Simulation summary

HSE06 run on InAlF6 (P312), temperature: 300 finished: lattice thermal conductivity in its best direction at 300 K by the Boltzmann equation in HSE06 = 13.91 W/(m K), mean lattice thermal conductivity with one isotope of each element at 300 K by the Boltzmann equation in HSE06 = 10.00 W/(m K), share of the heat-carrying phonons' scattering that is by four-phonon collisions at 300 K by the Boltzmann equation in HSE06 = 10.1 %, free path beyond which half of the heat is carried at 300 K by the Boltzmann equation in HSE06 = 44.3 nm, lattice thermal conductivity along a at 300 K by the Boltzmann equation in HSE06 = 8.04 W/(m K), lattice thermal conductivity along b at 300 K by the Boltzmann equation in HSE06 = 8.04 W/(m K)
HSE06 run on orthorhombic Mo5TeO16 finished: lattice thermal conductivity in its best direction at 300 K by the Boltzmann equation in HSE06 = 2.10 W/(m K)